Simulation summary

compound & space group & functional & result \\
\hline
YPdGa2 & Cmmm & DFT (PBE) & conventional cell volume 319.1 Å³; number of atoms in the cell 16 \\
CsYbInSe3 & Cmcm & r²SCAN+rVV10 & unit cell volume 771.4 Å³; number of atoms in the cell 24 \\
Bi1 Sb1 & P6$_{3}$mc & rSCAN & unit cell volume (4 atoms) 168.5 Å³ \\
Ir1 Nb1 Ta1 V1 & F$\bar{4}$3m & PET-OMAD-S (machine-learned potential) & cell volume V 245.2 Å³; number of atoms in the cell 16 \\
cubic HfO$_{2}$ & - & DFT (PBEsol) & unit-cell volume (Z = 4) 127.3 Å³; volume per atom 10.61 Å³ \\
SrNb2O6 & P-31m & DFT-LDA & unit cell volume 122.8 Å³; number of atoms in the cell 9; volume per atom 13.64 Å³ \\
Ti2CN & R-3m & DFT-LDA & cell volume (hexagonal axes, 12 atoms) 112.3 Å³ \\
Bi2 Ca3 Te6 & R$\bar{3}$m & r²SCAN+rVV10 & unit cell volume (hexagonal axes, Z = 3) 1109 Å³ \\
Hg3 Se2 Te2 Zn1 & R3m & PET-MAD-S 1.6 (machine-learned potential) & volume of the conventional unit cell (hexagonal axes) 739.0 Å³; number of formula units Z 3; volume per atom 30.79 Å³ \\
Co7 Pt1 & Immm & SevenNet-l3i5 (machine-learned potential) & unit cell volume 185.9 Å³; number of formula units Z 2; volume per atom 11.62 Å³ \\
Ag1 K1 Li1 Te4 V1 & I$\bar{4}$ & PET-MAD-S 1.6+D3(BJ) (machine-learned potential) & unit-cell volume (Z = 2) 501.7 Å³ \\
C3 Lu1 Y3 & Cc & r2SCAN meta-GGA & volume of the conventional unit cell 476.5 Å³; number of formula units Z 4 \\
Al1 Mo1 Nb1 & P3m1 & PET-MAD-S 1.6 (machine-learned potential) & conventional cell volume (3 atoms) 48.96 Å³ \\
Bi1 Ca1 Li1 & I4/mmm & HSE06 hybrid DFT & unit-cell volume 334.0 Å³; number of atoms in the cell 12 \\
Al6 Ta5 & Cmmm & DFT (PBEsol) & conventional cell volume (22 atoms) 358.6 Å³ \\
Al1 As1 B3 Sb3 & P3m1 & HSE06 hybrid DFT & cell volume 153.5 Å³; number of formula units Z 1 \\
ZrV2O7 & C2/c & r2SCAN meta-GGA & cell volume (40 atoms) 809.6 Å³ \\
As3 Sn4 & R$\bar{3}$m & optB88-vdW & unit cell volume (hexagonal axes, Z = 3) 550.4 Å³ \\
As1 I5 Sn4 & C2/m & rev-vdW-DF2 & unit-cell volume (20 atoms) 773.0 Å³ \\
Ca2Ge4AsP3 & Pm & r²SCAN+rVV10 & unit cell volume 208.6 Å³; number of atoms in the cell 10; volume per atom 20.86 Å³ \\
Rh2In9 & P21/c & DFT (PBEsol) & cell volume V 471.7 Å³; number of atoms in the cell 22 \\
Al4 Co1 Cu1 Ni2 & Pmmm & PET-OMat-S (machine-learned potential) & unit-cell volume (8 atoms) 97.67 Å³ \\
MgAuP & P3m1 & r2SCAN meta-GGA & unit cell volume 120.7 Å³; number of atoms in the cell 6 \\
CuO & P63mc & MACE-MPA-0 (machine-learned potential) & unit cell volume (4 atoms) 46.17 Å³; volume per atom 11.54 Å³ \\